formula; symmetry; system; functional; remark; result
CsAg(NO3)2; #12; -; r²SCAN + SOC; -; "magnitude of the valence-band spin splitting 0.00 meV; spin-splitting coefficient α_VB 0.00 eV Å; SOC-induced conduction-band spin splitting 0.00 meV; conduction-band spin-splitting constant α 0.00 eV Å"
thallium manganese chloride (Tl6MnCl8); #225; -; r²SCAN+U+rVV10; -; "energy above the convex hull 55 meV per atom; mass density 5.25 g cm⁻³; spin-orbit-corrected formation energy per atom -1.139 eV per atom"
Mg-Cd-Zn compound Mg6CdZn; #139; -; r²SCAN; -; electron-phonon resistivity at 300 K 5.4 μΩ-cm
Ta-W-Mo compound TaW2Mo; #44; -; r²SCAN; -; "nearest-neighbour bond length d(W–Mo) 2.74 Å; shortest W–W bond length 2.74 Å; nearest-neighbour bond length d(Ta–W) 2.77 Å"
lanthanum rhodium phosphide (LaRh2P); #65; -; MACE-MPA-0 (machine-learned potential); -; average volume per atom 18.5 Å³/atom
amorphous Al21.5Li15.7Si7.6O55.3; -; -; r²SCAN+rVV10; "a learned potential made the glass; this method failed its lab check; its conductivities tend to be low"; 600 K thermal conductivity by the Allen-Feldman (AF) method 1.52 W/(m·K)
olivine-type Mn2GeSe4; -; -; r²SCAN; -; "dE_g/dP -56.5 meV/GPa; computed derivative of the band gap with respect to ln V 2.84 eV; computed direct-gap volume deformation potential a_V 2.54 eV; normalized volume derivative of the magnetic moment, (V/M)(dM/dV) 0.17; inverse volume compressibility 50.3 GPa"
titanium tantalum carbide (Ti4TaC4); #87; -; r²SCAN; -; "imaginary dielectric function ε_2 (interband only) at 0.5 eV 34; imaginary dielectric function ε_2 (interband only) at 0.75 eV 20; imaginary dielectric function ε_2 (interband only) at 1 eV 19; imaginary dielectric function ε_2 (interband only) at 1.25 eV 22; imaginary dielectric function ε_2 (interband only) at 1.5 eV 27; imaginary dielectric function ε_2 (interband only) at 2 eV 23"
Ti-Fe-Co-Au compound TiFe2Co2Au; #44; (001) plane strained biaxially by -1%; rev-vdW-DF2; doubtful; computed band-gap energy 0.00 eV
titanium tin nitride (Ti6Sn2N); #225; -; r²SCAN; -; "C_abs/V of a small sphere in water (400–700 nm) 17 μm²/μm³; C_abs/V of a small sphere in water (700–1350 nm) 4.9 μm²/μm³"
cubic yttrium oxide; #206; pair made of an Y monovacancy and interstitial H; HSE; "the host may rearrange around v_Y–H_i(+2); the host may rearrange around v_Y(+1)"; binding energy of the complex ((V_Y-H_i)²⁺ formed from V_Y⁺ + H_i⁺, isolated defects minus complex) 0.95 eV
film of cubic Th3P4 (100) on orthorhombic Ba3P4 (110); -; -; r²SCAN+rVV10 with HSE06 band edges; -; "band offset VBM(film) − VBM(substrate) 0.431 eV; band offset CBM(film) − CBM(substrate) -0.0929 eV"